Formula; Space group; Functional; Result
TaNb2; Cmmm, No. 65; r2SCAN meta-GGA; "PDOS(E_F) of tantalum 5d orbitals per eV per atom of Ta 1.15; PDOS(E_F) of niobium 4d orbitals per eV per atom of Nb 1.15"
Pd2RhTe6; P-31m, No. 162; r²SCAN+rVV10; "PDOS(E_F) of palladium 4d orbitals per eV per atom of Pd 0.21; PDOS(E_F) of rhodium 4d orbitals per eV per atom of Rh 0.20; PDOS(E_F) of tellurium 5s orbitals per eV per atom of Te 0.022; PDOS(E_F) of tellurium 5p orbitals per eV per atom of Te 0.34"
ScNi2Ag; P4/mmm, No. 123; r2SCAN meta-GGA; "PDOS(E_F) of scandium 3d orbitals per eV per atom of Sc 0.10; PDOS(E_F) of nickel 3d orbitals per eV per atom of Ni 0.25; PDOS(E_F) of silver 4d orbitals per eV per atom of Ag 0.017"
CaRu2GeP; I4mm, No. 107; r2SCAN meta-GGA; "PDOS(E_F) of calcium 3d orbitals per eV per atom of Ca 0.35; PDOS(E_F) of ruthenium 4d orbitals per eV per atom of Ru 0.73; PDOS(E_F) of germanium 4s orbitals per eV per atom of Ge 0.072; PDOS(E_F) of germanium 4p orbitals per eV per atom of Ge 0.22; PDOS(E_F) of phosphorus 3p orbitals per eV per atom of P 0.20"
Ti5WRh4; P4/mmm, No. 123; r2SCAN meta-GGA; "PDOS(E_F) of titanium 3d orbitals per eV per atom of Ti 0.85; PDOS(E_F) of tungsten 5d orbitals per eV per atom of W 0.59; PDOS(E_F) of rhodium 4d orbitals per eV per atom of Rh 0.58"
Sr3Au8; Immm, No. 71; r2SCAN meta-GGA; "PDOS(E_F) of strontium 4d orbitals per eV per atom of Sr 0.33; PDOS(E_F) of gold 5d orbitals per eV per atom of Au 0.060"
Sr2Pt3Al4Ge; P-4m2; r2SCAN meta-GGA; "PDOS(E_F) of strontium 4d orbitals per eV per atom of Sr 0.54; PDOS(E_F) of platinum 5d orbitals per eV per atom of Pt 0.25; PDOS(E_F) of aluminum 3p orbitals per eV per atom of Al 0.53; PDOS(E_F) of germanium 4s orbitals per eV per atom of Ge 0.054; PDOS(E_F) of germanium 4p orbitals per eV per atom of Ge 0.22"
SrGa4Sn4; P4_2/nmc, No. 137; r2SCAN meta-GGA; "PDOS(E_F) of strontium 4d orbitals per eV per atom of Sr 0.22; PDOS(E_F) of gallium 4s orbitals per eV per atom of Ga 0.078; PDOS(E_F) of gallium 4p orbitals per eV per atom of Ga 0.18; PDOS(E_F) of tin 5s orbitals per eV per atom of Sn 0.070; PDOS(E_F) of tin 5p orbitals per eV per atom of Sn 0.30"
Cu2Au5In; I4/mmm, No. 139; r2SCAN meta-GGA; "PDOS(E_F) of copper 3d orbitals per eV per atom of Cu 0.092; PDOS(E_F) of gold 5d orbitals per eV per atom of Au 0.093; PDOS(E_F) of indium 5s orbitals per eV per atom of In 0.11; PDOS(E_F) of indium 5p orbitals per eV per atom of In 0.44"
NiAgSb6; C2/m, No. 12; r²SCAN+rVV10; "PDOS(E_F) of nickel 3d orbitals per eV per atom of Ni 0.65; PDOS(E_F) of silver 4d orbitals per eV per atom of Ag 0.15; PDOS(E_F) of antimony 5s orbitals per eV per atom of Sb 0.069; PDOS(E_F) of antimony 5p orbitals per eV per atom of Sb 0.41"
Ca2MgRh2In3; Cm, No. 8; r2SCAN meta-GGA; "PDOS(E_F) of calcium 3d orbitals per eV per atom of Ca 0.28; PDOS(E_F) of rhodium 4d orbitals per eV per atom of Rh 0.47; PDOS(E_F) of indium 5s orbitals per eV per atom of In 0.053; PDOS(E_F) of indium 5p orbitals per eV per atom of In 0.49"
La6RuPt2; P2_1/c, No. 14; r2SCAN meta-GGA; "PDOS(E_F) of lanthanum 5d orbitals per eV per atom of La 1.07; PDOS(E_F) of lanthanum 4f orbitals per eV per atom of La 0.099; PDOS(E_F) of ruthenium 4d orbitals per eV per atom of Ru 0.28; PDOS(E_F) of platinum 5d orbitals per eV per atom of Pt 0.12"
Sc2Mo3Ge4; Pnma, No. 62; r2SCAN meta-GGA; "PDOS(E_F) of scandium 3d orbitals per eV per atom of Sc 0.37; PDOS(E_F) of molybdenum 4d orbitals per eV per atom of Mo 0.60; PDOS(E_F) of germanium 4s orbitals per eV per atom of Ge 0.006; PDOS(E_F) of germanium 4p orbitals per eV per atom of Ge 0.079"
Ti2MnFePt2Ga2; P-4m2; r2SCAN meta-GGA; "PDOS(E_F) of titanium 3d orbitals per eV per atom of Ti 0.91; PDOS(E_F) of manganese 3d orbitals per eV per atom of Mn 1.25; PDOS(E_F) of iron 3d orbitals per eV per atom of Fe 0.43; PDOS(E_F) of platinum 5d orbitals per eV per atom of Pt 0.28; PDOS(E_F) of gallium 4s orbitals per eV per atom of Ga 0.032; PDOS(E_F) of gallium 4p orbitals per eV per atom of Ga 0.14"
Sc4Rh5Ga; P4/mmm; r2SCAN meta-GGA; "PDOS(E_F) of scandium 3d orbitals per eV per atom of Sc 0.17; PDOS(E_F) of rhodium 4d orbitals per eV per atom of Rh 0.23; PDOS(E_F) of gallium 4s orbitals per eV per atom of Ga 0.013; PDOS(E_F) of gallium 4p orbitals per eV per atom of Ga 0.22"
Sc3Zn4In2; C2/m, No. 12; r2SCAN meta-GGA; "PDOS(E_F) of scandium 3d orbitals per eV per atom of Sc 1.14; PDOS(E_F) of zinc 3d orbitals per eV per atom of Zn 0.013; PDOS(E_F) of indium 5s orbitals per eV per atom of In 0.008; PDOS(E_F) of indium 5p orbitals per eV per atom of In 0.28"
Dy2Tl; Pmmn, No. 59; r2SCAN meta-GGA; "PDOS(E_F) of dysprosium 5d orbitals per eV per atom of Dy 0.57; PDOS(E_F) of thallium 6s orbitals per eV per atom of Tl 0.007; PDOS(E_F) of thallium 6p orbitals per eV per atom of Tl 0.18"
Sc2Ti3Ga4; P2_1/c, No. 14; r2SCAN meta-GGA; "PDOS(E_F) of scandium 3d orbitals per eV per atom of Sc 0.80; PDOS(E_F) of titanium 3d orbitals per eV per atom of Ti 1.09; PDOS(E_F) of gallium 4s orbitals per eV per atom of Ga 0.010; PDOS(E_F) of gallium 4p orbitals per eV per atom of Ga 0.26"
La2Pd4Zn3Ga; P-4m2, No. 115; r2SCAN meta-GGA; "PDOS(E_F) of lanthanum 5d orbitals per eV per atom of La 1.00; PDOS(E_F) of lanthanum 4f orbitals per eV per atom of La 0.11; PDOS(E_F) of palladium 4d orbitals per eV per atom of Pd 0.20; PDOS(E_F) of zinc 3d orbitals per eV per atom of Zn 0.010; PDOS(E_F) of gallium 4s orbitals per eV per atom of Ga 0.053; PDOS(E_F) of gallium 4p orbitals per eV per atom of Ga 0.89"
Ta4Ir5Ga; Pmmm, No. 47; r2SCAN meta-GGA; "PDOS(E_F) of tantalum 5d orbitals per eV per atom of Ta 0.91; PDOS(E_F) of iridium 5d orbitals per eV per atom of Ir 0.38; PDOS(E_F) of gallium 4s orbitals per eV per atom of Ga 0.021; PDOS(E_F) of gallium 4p orbitals per eV per atom of Ga 0.20"
MgPd4Ag; C2/m, No. 12; r2SCAN meta-GGA; "PDOS(E_F) of palladium 4d orbitals per eV per atom of Pd 0.48; PDOS(E_F) of silver 4d orbitals per eV per atom of Ag 0.073"
GdRh4Cd; F-43m; r2SCAN meta-GGA; "PDOS(E_F) of gadolinium 5d orbitals per eV per atom of Gd 0.49; PDOS(E_F) of gadolinium 4f orbitals per eV per atom of Gd 0.020; PDOS(E_F) of rhodium 4d orbitals per eV per atom of Rh 1.01; PDOS(E_F) of cadmium 4d orbitals per eV per atom of Cd 0.006"
TmCoSn; Pnma, No. 62; r2SCAN meta-GGA; "PDOS(E_F) of thulium 5d orbitals per eV per atom of Tm 0.54; PDOS(E_F) of cobalt 3d orbitals per eV per atom of Co 0.77; PDOS(E_F) of tin 5s orbitals per eV per atom of Sn 0.011; PDOS(E_F) of tin 5p orbitals per eV per atom of Sn 0.20"
Nb3Mo2Fe; Cmmm, No. 65; r2SCAN meta-GGA; "PDOS(E_F) of niobium 4d orbitals per eV per atom of Nb 0.46; PDOS(E_F) of molybdenum 4d orbitals per eV per atom of Mo 0.52; PDOS(E_F) of iron 3d orbitals per eV per atom of Fe 0.66"